Computed values

K2NaCuO2 (potassium sodium copper oxide) (P4_2/mnm) / DFT (PBE) / unit cell volume: 244.6 Å³ / number of atoms in the cell: 12
Ta2VSiC4 (P3m1) / DFT (PBEsol) / unit cell volume: 97.89 Å³ / number of atoms in the cell: 8 / volume per atom: 12.24 Å³
orthorhombic potassium thioantimonate / RPBE / unit cell volume (32 atoms): 1079 Å³ / volume per atom: 33.71 Å³
CaSnO2 (calcium tin oxide) (Pmma) / DFT-LDA / unit cell volume: 117.4 Å³ / number of atoms in the cell: 8